Simulation summary

According to r2SCAN, hexagonal Zr$_3$C$_2$Po (P6$_3$/mmc, no. 194) has a shear modulus μ of 94 GPa and a Young's modulus of elasticity of 234 GPa.

According to r2SCAN+rVV10, La3Sb2O (Pnma) has a shear modulus μ of 34 GPa and a Young's modulus of elasticity of 86 GPa.